DFT results

crystal & symmetry & theory & averaged LO-phonon energy E_LO [meV] \\
\hline
K2Pd3Se4 & No. 70 & r2SCAN+rVV10 and r2SCAN & 14 \\
CdIn4P4S & No. 160 & r2SCAN+rVV10 and r2SCAN & 39 \\
Mg2CdZn2Te5 & I-4m2 & r2SCAN+rVV10 and r2SCAN & 27 \\
BaTiSi3O9 & P-6c2 & r²SCAN & 67 \\